Calculated properties

## orthorhombic Hf2NbTl in Cmcm
HISS results
volume of the conventional unit cell (Z = 4): 333.7 Å³
volume per atom: 20.85 Å³

## hexagonal SiO2 in P6_222
WC results
cell volume: 124.9 Å³
number of formula units Z: 3

## tetragonal ordered CsSrAs0.5Sb0.5 in P4mm
SevenNet-0 (machine-learned potential) results
remark: doubtful: it relaxed to a cell whose proportions differ from the given one's by over 8%
unit cell volume: 273.6 Å³
number of atoms in the cell: 6
volume per atom: 45.61 Å³

## orthorhombic ordered Nb3Al0.5Ga0.5C in Amm2
GGA-PBEsol results
unit-cell volume (20 atoms): 292.9 Å³

## triclinic CrCoIr3 in P-1
r²SCAN results
volume of the unit cell: 132.9 Å³
number of atoms in the cell: 10

## cubic Cd2As2O7 in Fd-3m
HSE results
unit-cell volume (88 atoms): 927.5 Å³

## orthorhombic NaGaOS in Cmc2_1
r2SCAN+rVV10 results
cell volume V (Z = 4): 269.3 Å³
volume per atom: 16.83 Å³

## tetragonal Pd4Sn in I4/m
r²SCAN results
conventional cell volume (10 atoms): 157.6 Å³
volume per atom: 15.76 Å³

## tetragonal Pt5AlGa in P4/mmm
r2SCAN+SOC results
volume of the unit cell (Z = 1): 109.0 Å³

## monoclinic BiInO3 in Cm
r²SCAN results
unit cell volume (10 atoms): 162.0 Å³

## trigonal HfTiNbN3 in P3m1
GGA-PBE results
cell volume (6 atoms): 64.31 Å³

## monoclinic Ni3In4 in C2/m
r²SCAN results
volume of the unit cell (Z = 2): 250.3 Å³

## orthorhombic PbLaNaSeTe2 in Cmcm
r²SCAN results
cell volume V (24 atoms): 762.5 Å³

## monoclinic BaSrGe4As4 in P2/m
LDA results
unit cell volume: 235.6 Å³
number of formula units Z: 1
volume per atom: 23.56 Å³

## rhombohedral Nb2Mn3Si in R-3m
BLYP results
volume of the conventional unit cell (hexagonal axes): 252.2 Å³
number of formula units Z: 3

## hexagonal Co2B in P6_222
r²SCAN results
conventional cell volume (Z = 6): 154.6 Å³
volume per atom: 8.590 Å³